First-principles data

Task: estimate the DFT (PBEsol) result for CuGaS2 (copper gallium sulfide) [Amm2, orthorhombic].
Answer: unit cell volume 590.3 Å³, number of formula units Z 8 and volume per atom 18.45 Å³

Q: What does HSE06 hybrid DFT give for intermetallic Cr3Pd [Pm-3n, cubic]?
A: The unit cell volume is 96.57 Å³ and the number of formula units Z is 2.

Q: What does GAM give for Ti2PtAl3 [P63/mmc]?
A: The unit cell volume (Z = 2) is 186.4 Å³.

Q: What does DFT (PBE) give for cubic CsPbBr3 [Pm-3m]?
A: The unit cell volume (Z = 1) is 215.3 Å³.

Q: What does HSE06 hybrid DFT give for B2 AlPd?
A: The unit cell volume (2 atoms) is 28.45 Å³.

Q: What does r2SCAN meta-GGA give for Li5GeN3 [C2221]?
A: The unit cell volume is 327.2 Å³ and the number of formula units Z is 4.

Task: estimate the rVV10 result for H2I3 [Fdd2].
Answer: unit cell volume (Z = 8) 1208 Å³

Task: estimate the DFT (PBEsol) result for Al2AsGa2P3 [Pm, monoclinic].
Answer: unit cell volume 167.1 Å³, number of formula units Z 1 and volume per atom 20.89 Å³

Q: What does r2SCAN meta-GGA give for Zr2Re7N14 (zirconium rhenium nitride) [Amm2, orthorhombic]?
A: The unit cell volume (46 atoms) is 534.1 Å³ and the volume per atom is 11.61 Å³.

Q: What does PET-OMat-S (machine-learned potential) give for Co2Cu3 [R-3m]?
A: The unit cell volume (hexagonal axes, Z = 3) is 171.0 Å³.

Q: What does r2SCAN meta-GGA give for B1 FK?
A: The unit cell volume is 151.4 Å³ and the number of formula units Z is 4.

Task: estimate the r2SCAN+rVV10 result for KTlSe3 (potassium thallium selenide) [Cmc2_1, orthorhombic].
Answer: unit cell volume (Z = 4) 582.4 Å³